crystal  space group  case  method  remark  result
SrVTeO6  P-31c  at 600 K  DFT-r2SCAN  -  lattice thermal conductivity 2.0 W/(m K); isotopically pure lattice thermal conductivity 2.0 W/(m K); lattice thermal conductivity in 100 nm grains 1.8 W/(m K); lattice thermal diffusivity 0.72 mm²/s; isochoric heat capacity 2.78 MJ/(m³ K); heat capacity weighted anharmonic linewidth percent of frequency 7.3
Fe2Al9Si4O24  C2/m  -  r2SCAN+U shifted to the HSE06 gap  -  calculated onset above band gap 0.01 eV; onset of direct absorption at 10 per μm 0.67 eV; direct absorption at 589 nm 0.00 per μm
intermetallic ErCu4Ag  F-43m  -  DFT-r2SCAN  -  interband ε2 (3 eV) 8.8; interband ε2 (5 eV) 5.2
La3Rh7Ir2  R-3m  -  DFT-r2SCAN  -  calculated band gap 0.0 eV
LiY$_{3}$Tl$_{4}$  R$\bar{3}$m, no. 166  -  DFT-r2SCAN  -  unscreened plasma energy of free electrons 3.96 eV; least unscreened plasma energy over polarisations 3.90 eV; lowest plasmon 11.15 eV; plasmonic quality −ε1/ε2 at 633 nm 0.28; sunlight absorbed by an opaque piece 37 %; daylight through a 10 nm film 21 %
monoclinic EuPO$_{4}$  -  -  HSE06+D3  -  magnetic moment 1.0 μB per atom
LiAg$_{5}$Br$_{8}$  I$\bar{4}$, no. 82  -  r2SCAN+rVV10  -  electrons per atom (filled shells, Ag 4d) 9.8; band centre from the Fermi level (filled shells, Ag 4d) -2.95 eV; electrons per atom (filled shells, Br 4p) 5.5; band centre from the Fermi level (filled shells, Br 4p) -2.57 eV
largely disordered Sr3Be on amorphous HfO2 with 7 O/nm² between them  -  -  r2SCAN with HSE06 band edges  a learned potential made the glass; doubtful  hole barrier 4.661 eV
ScSbO$_{4}$ (001) surface  P2$_{1}$/c, no. 14  7.9 Å film  SCAN+rVV10  -  surface electron affinity 4.5 eV
Ca$_{11}$Al$_{14}$O$_{32}$  C2, no. 5  Si$_{\mathrm{Al}}$, site 4c at 0.02 0.13 0.29, in the growth that favours it most  r2SCAN with HSE06 band edges  -  formation energy with Fermi level in mid gap -1.17 eV
Na$_{2}$(HPO$_{3}$F)$_{2}$·5H$_{2}$O  C2/c, no. 15  -  r2SCAN+rVV10  -  electrons per atom (filled shells, F 2p) 5.5; band centre from the valence band top (filled shells, F 2p) -4.73 eV
Au$_{5}$Sn$_{7}$  C2/m, no. 12  -  DFT-r2SCAN  -  formation energy -0.1 eV per atom